According to r2SCAN+rVV10, C$_{14}$H$_{14}$N$_{4}$O$_{6}$ in #2 has a CBM effective mass of 4.60 m₀.